Computed values

1. Ba2Cd2P2BrCl (Pm): LDA (remark: doubtful: it includes the strain energy of another functional's geometry) enthalpy of mixing ΔH$_{mix}$ from the R3m end members BaCdPCl and BaCdPBr 2.008 meV atom⁻¹